- tetragonal NbFe2Rh3 (P4/mmm): DFT-r2SCAN total magnetic moment 7.24 μB per formula unit
- Rb3TmO3 (C2/m): DFT-r2SCAN (remark: 4f moments left out) total magnetic moment 0.00 μB per formula unit
- orthorhombic NbNSe (Pmmn): r²SCAN+rVV10 total magnetic moment 0.00 μB per formula unit
- cubic Rh2NbGa (Fm-3m): DFT-r2SCAN total magnetic moment 1.10 μB per formula unit
- Cs8Mg4MoO4(SeO4)7·24H2O (P1): DFT-r2SCAN total magnetic moment 0.00 μB per formula unit
- orthorhombic Na2SnS2 (Pnma): r²SCAN+rVV10 total magnetic moment 0.00 μB per formula unit
- tetragonal La5Pd2In (I4/mcm): DFT-r2SCAN total magnetic moment 0.52 μB per formula unit
- tetragonal Li5Cd4Al2VS12 (P-4): DFT-r2SCAN total magnetic moment 0.00 μB per formula unit
- orthorhombic CsPrMnTe3 (Cmcm): r²SCAN+rVV10 (remark: 4f moments left out) total magnetic moment 0.00 μB per formula unit
- tetragonal La5Sc4Au4 (I4/m): DFT-r2SCAN total magnetic moment 0.00 μB per formula unit
- orthorhombic La3SbN (Cmmm): r²SCAN+rVV10 total magnetic moment 0.00 μB per formula unit
- cubic NaTl3 (Pm-3m): DFT-PBEsol total magnetic moment 0.00 μB per formula unit
- tetragonal Y2NiGa8 (P4/mmm): DFT-PBE total magnetic moment 0.00 μB per formula unit
- rhombohedral Na2Li2CaP2 (R-3m): DFT-r2SCAN total magnetic moment 0.00 μB per formula unit
- tetragonal Li2MnCl4 (I-4): PBEsol+SOC (remark: another spin order may be lower) total magnetic moment 5.00 μB per formula unit
- tetragonal Ta9V2S2 (I4/mmm): DFT-r2SCAN total magnetic moment 0.00 μB per formula unit
- tetragonal Ir2CoPt (P4mm): vdW-DF-C09 (remark: doubtful; other calculations of this phase find no net moment) total magnetic moment 1.29 μB per formula unit
- orthorhombic GeN (Cmc2_1): DFT-r2SCAN total magnetic moment 0.00 μB per formula unit
- Fe3Al2Sn (P-3m1): DFT (LDA) (remark: another spin order may be lower) total magnetic moment 0.90 μB per formula unit
- monoclinic Li2MoO4 (C2/c): r²SCAN+rVV10 total magnetic moment 0.00 μB per formula unit
- TiWC2 (P63/mmc): DFT-r2SCAN total magnetic moment 0.00 μB per formula unit
- cubic GdMg2 (Fd-3m): DFT-PBE total magnetic moment 0.00 μB per formula unit
- La7Os2Ni2B9 (C2/m): DFT-PBE total magnetic moment 0.00 μB per formula unit
- trigonal Sr2Y5As4 (P-3m1): DFT-PBEsol total magnetic moment 0.00 μB per formula unit